Mn2(PO4)Cl (#33) by r2SCAN+U => unit cell volume 454.4 Å³, number of formula units Z 4, volume per atom 14.20 Å³
Bi5SbTe8S (Cm) by rev-vdW-DF2 => volume of the conventional unit cell 1011 Å³, number of formula units Z 2
TiMoN2 (#164) by MACE-MPA-0 (machine-learned potential) => unit cell volume 39.66 Å³, number of formula units Z 1
AuSn5Ge (R3m) by DFT (r2SCAN) => volume of the unit cell (hexagonal axes, 21 atoms) 640.1 Å³